Calculated properties

We ran r2SCAN on Cm(SO4)F (Pnma) and found that its M_tot is 0.00 μB per formula unit.
We ran PBEsol on Mg6Pd2AlGa (Pmm2) and found that its cell volume per atom is 18.9 Å³/atom.
We ran PBE0 on the silicon–silicon complex (Si_La–Si_La) in A-type lanthanum(III) oxide and found that its E(3+/2+) - E_VBM is 1.06 eV and its E(2+/0) - E_VBM is 4.65 eV.
When K3LaBi2O6 (P-3m1) is calculated with r2SCAN, the V_zz at the La nucleus is -4.91 ×10²¹ V/m², the η_Q(La) is 0.00, the unsigned quadrupole coupling constant (QCC) of La is 24.4 MHz, the maximum lanthanum nuclear quadrupole resonance (NQR) frequency is 5.24 MHz, the V_zz at the Bi nucleus is -55.0 ×10²¹ V/m² and the η_Q(Bi) is 0.00.
We ran HSE06 on Ba2CdWO6 (I4/m) (remark: doubtful: two programs disagree under PBEsol) and found that its wavenumber of the lowest-lying optical phonon at the Brillouin zone centre (negative if imaginary) is 29.04 1/cm.
When a sulfur antisite on the arsenic site (S_As) in sinnerite (Cu6As4S9) (Wyck. 1a, frac. coords. 0.87 0.29 0.37) is calculated with r2SCAN with HSE06 band edges (remark: further charges may be stable), the E(0/-) - E_VBM is 0.09 eV and the E_CBM - E(0/-) is 1.02 eV.
When HgCd2S3 (Cc) is calculated with r2SCAN with spin–orbit coupling (remark: The undoped crystal's own electrons and holes change the coefficient by 10 μV/K or more up to 10¹⁸ per cm³ at 900 K, and the second set's often at heavier doping and lower temperature too. Those values hang on the gap, and on giving electrons and holes the same relaxation time. r2SCAN usually makes a gap too narrow. HSE06 gives these bands a gap of 1.51 eV), the undoped Seebeck coefficient at 600 K is -534 μV K⁻¹ and the undoped Seebeck coefficient at 900 K is -336 μV K⁻¹.
When Ca2LaSb2 (P-3m1) is calculated with r2SCAN+rVV10, the free-carrier plasma energy without interband screening is 2.30 eV, the smallest eigenvalue of the unscreened plasma frequency tensor is 1.31 eV, the lowest volume plasmon energy E_p is 12.64 eV, the solar absorptance α_s (opaque) is 69 %, the T_vis of a 10 nm film is 44 % and the width of the hyperbolic frequency range is 0.00 eV.
When the (11-20) surface of Rb2LiCoCl6 (P-3m1) (6.8 Å film) is calculated with PET-OMat-S (machine-learned potential), the surface formation energy is 0.14 J m⁻².
When BABF (P-62c) (absolute temperature 300 K) is calculated with r2SCAN, the κ_lat (a axis) is 3.2 W/m-K, the b-axis lattice thermal conductivity is 3.2 W/m-K and the lattice thermal conductivity along [001] is 2.7 W/m-K.
When Ta2CoAs (P21/m) is calculated with r2SCAN with spin–orbit coupling, the Co orbital moment for magnetization along the b axis is 0.063 μB.
When Rb4PdO4 (C2/m) is calculated with r2SCAN, the electronic DOS at the Fermi energy is 0.28 per eV per atom.
When BaZn2 (C2/c) is calculated with r2SCAN, the worst-axis ρ_0λ is 26.3 ×10⁻¹⁶ Ω m².
When epsilon-tricobalt nitride ((10-10)-plane biaxial strain: +1.6%) is calculated with EV93, the magnetization M is 0.76 μB per atom.
We ran r2SCAN+U on Ca3V2Si3O12 (P-1) and found that its 300 K effective density of valence-band states N_V is 1.6e+20 cm⁻³, its ΔE to next VB (same spin) is 0.00 eV and its energy separation between the spin-up and spin-down valence-band maxima is 2.19 eV.
When Be2SnPbAs4 (I-4) (1 GPa) is calculated with HSE06, the calculated bandgap is 0.58 eV.
When free carriers (electrons) in Mg2ZnTe3 (Cc) is calculated with HSE06 with spin–orbit coupling, the maximum PF/τ at room temperature is 7.9 ×10¹⁰ W/(m K² s), the maximum PF/τ at 600 K is 30 ×10¹⁰ W/(m K² s) and the maximum PF/τ at 900 K is 55 ×10¹⁰ W/(m K² s).
We ran r2SCAN+rVV10 on P63mc GaN(10-10) on Pna21 ZnCl2(110) and found that its work of separation (WoS) is 0.92 J m⁻², its shortest interfacial contact distance is 1.91 Å and its interfacial dipole is -0.01 eV.
We ran r2SCAN on Ti3O (Cmmm) and found that its ω_p is 3.61 eV, its rms electron group velocity at E_F is 3.63 ×10⁵ m/s, its ρ_0λ product is 14.5 ×10⁻¹⁶ Ω m², its min. plasma freq. is 2.93 eV, its largest principal value of ω_p is 4.40 eV and its electrical resistivity times electron mean free path (ρ·λ) for transport along the best axis is 9.75 ×10⁻¹⁶ Ω m².
When Sr5Al2Si7 (C2/m) is calculated with r2SCAN, the ω_p is 1.48 eV, the rms electron group velocity at E_F is 2.59 ×10⁵ m/s, the ρ_0λ product is 63.2 ×10⁻¹⁶ Ω m², the min. plasma freq. is 1.22 eV, the largest principal value of ω_p is 1.69 eV and the electrical resistivity times electron mean free path (ρ·λ) for transport along the best axis is 53.3 ×10⁻¹⁶ Ω m².
We ran r2SCAN on Ta4CoP (I422) and found that its mean interband ε″ (800–2500 nm) is 44.
We ran r2SCAN on AuTaS3 (Pnma) and found that its hole effective mass along the b axis is 0.93 m0, its effective hole mass parallel to a is 1.2 m0 and its hole effective mass along [001] is 15 m0.
We ran r2SCAN on Sc3PdZn3Ge2 (P-62m) and found that its electronic DOS at the Fermi energy is 0.34 per eV per atom.
When LaTmO3 (Pnma) is calculated with r2SCAN, the rms displacement of O along the a axis at 298 K is 0.092 Å, the O rms displacement from equilibrium along b, ⟨u_b²⟩^(1/2), at 298 K is 0.102 Å and the 298 K rms displacement ⟨u_c²⟩^(1/2) of oxygen atoms is 0.091 Å.
When the (102) facet of MgCdZn2P4 (P21) is calculated with r2SCAN, the surface formation energy is 0.71 J m⁻².
We ran r2SCAN on Cr6GaAs (R-3) and found that its C11 is 177 GPa, its C12 is 62.4 GPa, its C13 is 27.9 GPa, its C33 is 206 GPa, its C44 is 45.2 GPa and its C14 is 0.8 GPa.
We ran r2SCAN+rVV10 on Sn(100) on a LaGa2(10-12) substrate, fit 4 and found that its work of separation (WoS) is 1.74 J m⁻², its shortest interfacial contact distance is 2.76 Å and its contact potential difference is 1.58 eV.
When carbon substituting for arsenic (C_As) in Cd2SnSiAs4 (I-4) is calculated with HSE06, the E(0/-) - E_VBM is 0.02 eV and the E_CBM - E(0/-) is 0.90 eV.
When hole carriers in SmTiO3Cl (C2/m) is calculated with HSE06, the maximum PF/τ at room temperature is 23 ×10¹⁰ W/(m K² s), the maximum PF/τ at 600 K is 29 ×10¹⁰ W/(m K² s) and the maximum PF/τ at 900 K is 30 ×10¹⁰ W/(m K² s).
When Ba2LaNbO6 (R-3) is calculated with r2SCAN, the distance to the convex hull is 0.0 meV atom⁻¹, the crystal binding energy relative to isolated atoms is 6.44 eV atom⁻¹ and the theoretical density is 6.18 g/cc.
We ran r2SCAN on La3Os2O10 (C2/m) and found that its bulk elastic modulus is 133 GPa.
We ran r2SCAN on SrAg(SeO3)2 (C2/c) and found that its V_zz at the Se nucleus is -34.5 ×10²¹ V/m² and its η_Q(Se) is 0.13.